| Compound | Symmetry | Method | Result |
|---|---|---|---|
| monoclinic NbCdBr$_4$ | C2/m, #12 | vdW-DF-cx | unit cell volume (12 atoms) 328.0 Å³; volume per atom 27.34 Å³ |
| rhombohedral Bi$_2$Sb$_2$Te$_3$ | R-3m, #166 | r²SCAN+rVV10 | unit cell volume (hexagonal axes, 21 atoms) 708.8 Å³; volume per atom 33.75 Å³ |
| monoclinic Co$_2$Au$_{10}$In$_3$Sn | Cm, #8 | PET-OMat-S (machine-learned potential) | cell volume 580.9 Å³; number of atoms in the cell 32 |
| tetragonal MgCd$_2$BeTe$_4$ | I-4, #82 | PBEsol | unit cell volume 486.6 Å³; number of formula units Z 2 |
| trigonal GaAl$_2$P$_3$ | P3m1, #156 | r2SCAN | unit cell volume (Z = 1) 122.4 Å³; volume per atom 20.40 Å³ |
| RbSnSb | Imm2 | r²SCAN+rVV10 | conventional cell volume (12 atoms) 442.9 Å³; volume per atom 36.91 Å³ |
| monoclinic SnNb$_{16}$V$_{15}$O$_{80}$ | Cm, #8 | r2SCAN | unit cell volume 3714 Å³; number of atoms in the cell 224 |
| monoclinic Zr$_2$FeGa$_3$ | Cm, #8 | r2SCAN | cell volume (12 atoms) 204.8 Å³ |
| cubic PtCu | Pm-3m, #221 | MEAM (force field) | cell volume (Z = 1) 25.71 Å³; volume per atom 12.85 Å³ |
| AcAg2BSe2S2 | C2 | vdW-DF2 | conventional cell volume 382.9 Å³; number of atoms in the cell 16 |
| tetragonal InAl$_2$P$_2$Sb | I-4m2, #119 | RPBE | volume of the unit cell (12 atoms) 313.2 Å³ |
| wurtzite AlAs | P63mc | PBE | volume of the conventional unit cell (Z = 2) 94.18 Å³; volume per atom 23.54 Å³ |